DFT results

monoclinic RbTl₄Cl₅ (P2₁) by r2SCAN+rVV10 → net magnetic moment 0.00 μB/formula unit
tetragonal Sr₂MnSi₂O₇ (P-42₁m) by r2SCAN+U → total magnetic moment 0.00 μB per formula unit
cubic ZnCdMn₄S₈ (F-43m) by PW91 (remark: another spin order may be lower) → magnetic moment 8.54 μB/formula unit
triclinic La₂NiMnO₆ (P-1) by PBE0 → magnetic moment 1.67 μB per formula unit
NbNiCo4 (F-43m) by WC → net magnetic moment 3.71 μB/formula unit
NdSb2O4I (P4/mmm) by DFT-HSE06 (remark: another spin order may be lower) → net magnetic moment 3.00 μB/formula unit
α-NaOH by r2SCAN+rVV10 → total spin moment 0.00 μB per formula unit
orthorhombic RaBr₂ (Pnma) by DFT-PBE → total moment μ_tot 0.00 μB per formula unit